DFT results

Zr3Mn (P4/mmm, #123) was studied in r2SCAN, where its E above hull equals 77 meV atom⁻¹, its cohesion energy equals 5.06 eV atom⁻¹, its DOS at EF equals 0.99 per eV per atom, its bare electronic specific heat coefficient γ equals 9.36 mJ/(mol K²) and its theoretical density equals 6.42 g/cc. Within PBEsol+DMFT, TaNb2MoC4 (Cm) (+5.4% shear strain between [100] and [010]) is found to have a linear specific heat coefficient γ of 5.504 mJ/(mol K²). HfNbBN (R3m, #160) was studied in PBEsol+DMFT, where its linear specific heat coefficient γ equals 3.764 mJ/(mol K²). Within r2SCAN, Sr2ZnIn (P4/mmm, #123) is found to have an E above hull of 38 meV atom⁻¹, a cohesion energy of 2.22 eV atom⁻¹, a DOS at EF of 0.40 per eV per atom, a bare electronic specific heat coefficient γ of 3.80 mJ/(mol K²) and a theoretical density of 4.66 g/cc. Within r2SCAN, Ce3ThU2N6 (C2/m, #12) is found to have an E above hull of 6 meV atom⁻¹, a cohesion energy of 6.45 eV atom⁻¹, a DOS at EF of 0.64 per eV per atom, a bare electronic specific heat coefficient γ of 18.0 mJ/(mol K²), a theoretical density of 10.48 g/cc and a spin-orbit-corrected formation energy per atom of -1.679 eV atom⁻¹. Ca4Rh7Bi6 (Im-3m, #229) was studied in ab initio molecular dynamics (r²SCAN, at a learned potential's melting point), where its enthalpy of fusion from ab initio molecular dynamics equals 420 kJ/mol, its volume expansion on melting ΔV/Vs equals 12.9 %, its mean atomic volume of the crystal at the computed melting point from first-principles molecular dynamics equals 22.35 Å3/atom, its ρ_liq at the calculated Tm (AIMD) equals 8.26 g/cc and its electronic density of states at the Fermi energy, N(EF), in the molten state at the predicted melting temperature (ab initio MD) equals 0.71 per eV and atom. Ba2SrMg (P4mm, #99) was studied in r2SCAN, where its E above hull equals 32 meV atom⁻¹, its cohesion energy equals 1.92 eV atom⁻¹, its DOS at EF equals 0.89 per eV per atom, its bare electronic specific heat coefficient γ equals 8.40 mJ/(mol K²) and its theoretical density equals 3.06 g/cc. ScTi4S8 (R-3m) was studied in r²SCAN, quasi-harmonic to first order, at constant pressure, with the electrons' part, if any, where its r2SCAN isobaric heat capacity at 300 K equals 299 J/(mol K). ramsdellite MnO2 was studied in r²SCAN+U, where its heat capacity Cv at 50 K equals 2.7 J/(mol K), its heat capacity Cv at 100 K equals 12.3 J/(mol K), its heat capacity Cv at 200 K equals 35.4 J/(mol K), its heat capacity Cv at 298 K equals 50.7 J/(mol K), its heat capacity Cv at 600 K equals 67.2 J/(mol K) and its heat capacity Cv at 1000 K equals 72.0 J/(mol K). Measurements on MnO2 (β, P42/mnm) find a heat capacity of 54 J/(mol K) (298 K). pure Pt3Ga7 was studied in r2SCAN, where its reaction volume change ΔV/V0 (elements → compound) equals -5.59 %, its formation energy (E_form) equals -539 kJ/mol, its ΔE vs. competing phases equals 7.7 kJ/mol, its modulus of elasticity equals 158 GPa, its bulk modulus of elasticity equals 130 GPa and its modulus of elasticity in shear equals 61 GPa. Within r2SCAN, Al6As5N (P31m, #157) is found to have a mean coefficient of linear thermal expansion at T = 300 K of 4.312 ×10⁻⁶ K⁻¹, a Grüneisen coefficient at a temperature of 300 K of 0.662, a heat capacity at 300 K under constant pressure of 253.7 J/(mol K) and a S_298.15 of 287.8 J/(mol K). Hf2MnFe (Fm-3m, #225) was studied in r2SCAN, where its E above hull equals 115 meV atom⁻¹, its cohesion energy equals 5.21 eV atom⁻¹, its DOS at EF equals 1.03 per eV per atom, its bare electronic specific heat coefficient γ equals 9.72 mJ/(mol K²), its theoretical density equals 11.35 g/cc and its spin-orbit-corrected formation energy per atom equals -0.066 eV atom⁻¹.